Q: What does PBEsol give for Cd3SSeTe (Imm2)?
A: The volume of the conventional unit cell (12 atoms) is 345.6 Å³.

Q: What does PBE give for LiTmS2 (R-3m, no. 166)?
A: The volume of the conventional unit cell (hexagonal axes) is 238.1 Å³, the number of atoms in the cell is 12 and the volume per atom is 19.84 Å³.

Q: What does PBE give for InGa4As3Sb2 (Cm, no. 8)?
A: The volume of the conventional unit cell is 546.8 Å³, the number of formula units Z is 2 and the volume per atom is 27.34 Å³.

Task: estimate the r2SCAN result for BiMnO3 (bismuth manganite) (Pnma, no. 62).
Answer: volume of the conventional unit cell 237.4 Å³, number of formula units Z 4 and volume per atom 11.87 Å³

Q: What does SevenNet-l3i5 (machine-learned potential) give for ordered Cs1.5Rb0.5O (P-4m2, no. 115)?
A: The volume of the conventional unit cell (6 atoms) is 186.2 Å³ and the volume per atom is 31.04 Å³.

Task: estimate the rSCAN result for Rb2CaBr2I2 (I4/mmm).
Answer: volume of the conventional unit cell 592.6 Å³ and number of formula units Z 2

Q: What does PBEsol give for TiSnO4 (F-43m)?
A: The volume of the conventional unit cell (Z = 4) is 637.7 Å³ and the volume per atom is 26.57 Å³.

Task: estimate the SevenNet-l3i5 (machine-learned potential) result for TiPdGe (P-6m2, no. 187).
Answer: volume of the conventional unit cell 47.76 Å³, number of atoms in the cell 3 and volume per atom 15.92 Å³

Q: What does MACE-MPA-0 (machine-learned potential) give for ordered In0.5Ga0.5As (P3m1, no. 156)?
A: The volume of the conventional unit cell is 107.6 Å³ and the number of atoms in the cell is 4.

Task: estimate the r2SCAN+rVV10 result for BaThAs2 (R-3m, no. 166).
Answer: volume of the conventional unit cell (hexagonal axes, Z = 3) 379.7 Å³ and volume per atom 31.64 Å³

Task: estimate the r2SCAN+rVV10 result for ScSeBr (Pmmn, no. 59).
Answer: volume of the conventional unit cell 160.0 Å³ and number of atoms in the cell 6

Task: estimate the PBEsol+U result for GdNi4In (F-43m, no. 216).
Answer: volume of the conventional unit cell (Z = 4) 339.5 Å³

Q: What does r2SCAN give for YNiSb2 (P4/nmm)?
A: The volume of the conventional unit cell (8 atoms) is 179.8 Å³ and the volume per atom is 22.48 Å³.

Task: estimate the GFN1-xTB (tight binding) result for ZrSi4C5 (I-4, no. 82).
Answer: volume of the conventional unit cell (Z = 2) 241.7 Å³

Q: What does PBEsol give for GaAlNSb (P3m1)?
A: The volume of the conventional unit cell (Z = 1) is 71.68 Å³ and the volume per atom is 17.92 Å³.

Task: estimate the HSE06 result for type-a potassium copper fluoride.
Answer: volume of the conventional unit cell 277.0 Å³ and number of atoms in the cell 20

Q: What does PW91 give for In2NAs (Pmn21)?
A: The volume of the conventional unit cell is 174.4 Å³ and the number of atoms in the cell is 8.

Q: What does HSE06 give for NaAl(CN2)2 (R-3m)?
A: The volume of the conventional unit cell (hexagonal axes, 24 atoms) is 257.3 Å³ and the volume per atom is 10.72 Å³.

Q: What does HSE06 give for Au3Ag (P-6m2, no. 187)?
A: The volume of the conventional unit cell (4 atoms) is 70.60 Å³.

Task: estimate the r2SCAN-L result for ordered AlAs0.4Sb0.6 (R3m, no. 160).
Answer: volume of the conventional unit cell (hexagonal axes) 799.7 Å³, number of atoms in the cell 30 and volume per atom 26.66 Å³

Task: estimate the SevenNet-0 (machine-learned potential) result for ordered VMo0.75W0.25 (Fmmm, no. 69) (remark: doubtful: it relaxed to a cell whose proportions differ from the given one's by over 8%).
Answer: volume of the conventional unit cell 469.6 Å³ and number of atoms in the cell 32

Q: What does HSE06 give for Ti2Ag4Ni2B (I4/mmm, no. 139)?
A: The volume of the conventional unit cell is 274.7 Å³, the number of atoms in the cell is 18 and the volume per atom is 15.26 Å³.

Q: What does r2SCAN give for CrW3Sb8 (P422, no. 89) (remark: not the ground state)?
A: The volume of the conventional unit cell (Z = 1) is 254.0 Å³.

Q: What does LDA give for TiMo (Cmme, no. 67)?
A: The volume of the conventional unit cell is 122.9 Å³, the number of atoms in the cell is 8 and the volume per atom is 15.37 Å³.